DFT results

r2SCAN run on Cu2CoSiS4 (I-42m) finished: Cu c-axis RMS displacement at 298 K = 0.111 Å, 298 K rms displacement ⟨u_⊥c²⟩^(1/2) of copper atoms = 0.114 Å, Co c-axis RMS displacement at 298 K = 0.097 Å, 298 K rms displacement ⟨u_⊥c²⟩^(1/2) of cobalt atoms = 0.093 Å, Si c-axis RMS displacement at 298 K = 0.081 Å, 298 K rms displacement ⟨u_⊥c²⟩^(1/2) of silicon atoms = 0.081 Å
r2SCAN run on Y2Ru5Zn5 (Pmmm) finished: first-neighbor distance r(Ru–Ru) = 2.51 Å, nearest-neighbour Ru–Zn distance = 2.55 Å, first-neighbor distance r(Zn–Zn) = 2.60 Å, nearest-neighbour Y–Zn distance = 3.01 Å
r2SCAN run on Ag2CdSiSe2S2 (Fmm2) finished: nearest-neighbour Si–S distance = 2.15 Å, nearest-neighbour Si–Se distance = 2.29 Å, nearest-neighbour Ag–S distance = 2.53 Å, nearest-neighbour Cd–S distance = 2.60 Å
r2SCAN run on DyPtF7 (P21/c) finished: second-order elastic constant C44 = 57.4 GPa, second-order elastic constant C55 = 52.0 GPa, second-order elastic constant C66 = 41.0 GPa, second-order elastic constant C15 = 24.4 GPa, second-order elastic constant C25 = -18.8 GPa, second-order elastic constant C35 = -1.4 GPa
r2SCAN run on Au2ZnSiO4 (I-4) finished: electronic density of states near the Fermi level (within about 0.2 eV) = 0.392 states/eV per atom
r2SCAN+rVV10 run on Sr5Sb3 (P63/mcm) finished: average energy of a set of vacancies = 1.19 eV
PBEsol run on TaNbWCu (P4mm) finished: elastic constant C13 = 158.2 GPa, elastic constant C33 = 293.1 GPa, elastic constant C44 = 67.04 GPa, orientationally averaged unscreened plasma frequency = 5.134 eV, ħω_p,ab = 4.977 eV, c-axis Drude plasma frequency = 5.434 eV
r2SCAN+rVV10 run on Li2PbNpBr8 (P-1) finished: magnetic moment per atom = 0.2 μB per atom
r2SCAN run on Cu2NiSn (P4/mmm), Mössbauer hyperfine parameters of 119Sn finished: isomer shift at Sn nuclei (CaSnO3 or SnO2 standard) = 1.43 mm/s, Sn quadrupole splitting = -0.36 mm/s, Vzz(Sn) = 4.32 ×10²¹ V/m², EFG asymmetry (Sn) = 0.00
PBEsol run on SrCa3Zn2 (P4/mmm) finished: softest optical mode frequency at q = 0 (negative if unstable) = 48.45 cm^-1, 300 K lattice-scattering resistivity in the basal plane = 25.56 μΩ cm, c-axis ρe-ph at 300 K = 33.57 μΩ cm, electron-phonon coupling strength λ = 0.290, mean free path of electrons at 300 K = 6.884 nm
r2SCAN run on VCrRhPt (I-4m2) finished: mean atomic volume = 14 Å³ per atom
r2SCAN+rVV10 run on Rb2(N3)Br (P4/mbm) finished: E_hull = 0.0 meV atom⁻¹, cohesive energy Ec = 3.75 eV/atom, crystallographic density Dx = 3.50 g/cc
LDA+SOC run on SrPbFeBiO6 (F-43m) (remark: not the ground state; doubtful: the result may owe much to the strain of another method's geometry) finished: magnetic moment per atom = 0.3 μB per atom
r2SCAN run on V12CuGa3 (Pmmm) finished: V-3d N(EF) per eV per V atom = 1.11, Cu-3d N(EF) per eV per Cu atom = 0.22, Ga-4s N(EF) per eV per Ga atom = 0.018, Ga-4p N(EF) per eV per Ga atom = 0.26
r2SCAN+U run on Fr2KMnF6 (I4/mmm) finished: E_hull = 0.0 meV atom⁻¹, crystallographic density Dx = 5.68 g/cc, ΔHf (incl. SOC) = -2.987 eV/atom
r2SCAN+rVV10 run on C6H8ClCuN2 (C2/c) finished: Vzz(Cu) = -6.24 ×10²¹ V/m², EFG asymmetry (Cu) = 0.91, absolute value of the nuclear quadrupole coupling constant of copper = 33.2 MHz, max. NQR freq. (Cu) = 18.7 MHz, Vzz(Cl) = -6.35 ×10²¹ V/m², EFG asymmetry (Cl) = 0.32
r2SCAN with HSE06 band edges run on chalcopyrite GaAlP2, Ga-site Si (SiGa), in the growth that favours it most finished: defect formation energy at mid-gap = 0.04 eV
DD-RSH-CAM run on Ag3PS4 (Pmn21), S monovacancy (VS), site 4b at 0.22 0.66 0.57 (remark: further charges may be stable) finished: (2+/1+) double donor level above the valence band = 0.59 eV, (2+/1+) double donor level below the conduction band = 2.08 eV, (1+/0) donor level above the valence band = 0.66 eV, (1+/0) donor level below the conduction band = 2.01 eV
r2SCAN run on Tl5HF4 (C2/m), on the lattice of Cs5HF4 finished: electron effective mass m* = 0.77 m_e
LDA run on CdPt5As (P4/mmm), on the lattice of CdPt5P finished: electronic density of states near the Fermi level (within about 0.2 eV) = 0.441 states/eV per atom
r2SCAN run on Mg2HfPd3 (Cmmm) finished: Hf-5d N(EF) per eV per Hf atom = 0.83, Pd-4d N(EF) per eV per Pd atom = 0.18
r2SCAN run on ScPd2Pt5 (I4/mmm) finished: mean Bader charge on scandium atoms = 1.72 e, mean Bader charge on palladium atoms = 0.08 e, mean Bader charge on platinum atoms = -0.38 e
strained cells' stresses (r2SCAN+rVV10) run on AgInTe2 (I-42d), temperature: 900, bands: hse06, carriers: holes, doping: 19 finished: longitudinal elastic constant supplied to AMSET = 63 GPa
PBEsol run on Ag2CaPbCl6 (R3) finished: mean high-frequency relative permittivity = 4.047, directionally averaged long-wavelength refractive index = 2.012, ne − no = -0.019
r2SCAN run on Pd6SbAs2 (C2/m) finished: absolute value of the nuclear quadrupole coupling constant of arsenic = 42.6 MHz, max. NQR freq. (As) = 24.0 MHz
r2SCAN run on YNiSn2 (Cmcm) finished: mean Bader charge on yttrium atoms = 1.67 e, mean Bader charge on nickel atoms = -0.76 e, mean Bader charge on tin atoms = -0.46 e
HSE06 run on WTe3 (P21/c) finished: computed band gap energy Eg of the free-standing monolayer = 0.32 eV
r2SCAN, against HSE06's band edges run on Cu2HgGeTeS3 (Cm), Cu-site Nb (NbCu) finished: donor ionization energy ΔED from the conduction band edge = 0.15 eV, deepest defect transition level, from the nearer of the VBM and CBM = 0.15 eV
PBEsol run on SrPtCu4 (P-6m2) finished: ρ(300 K) = 9 μΩ cm
r2SCAN+rVV10 run on VBSe3 (R-3), at 600 K finished: phonon frequency below which 50% of the heat is carried for a grain size of 100 nm = 61 cm^-1, phonon frequency below which 90% of the heat is carried for a grain size of 100 nm = 144 cm^-1
r2SCAN run on Na2Sb(SO4)F3 (Cmce) finished: second-order elastic constant C11 = 71.1 GPa, second-order elastic constant C12 = 21.5 GPa, second-order elastic constant C13 = 26.4 GPa, second-order elastic constant C22 = 62.5 GPa, second-order elastic constant C23 = 27.5 GPa, second-order elastic constant C33 = 46.2 GPa
HSE06 run on PbHg2Zn3Se6 (Pmm2) finished: mean atomic volume = 28 Å³ per atom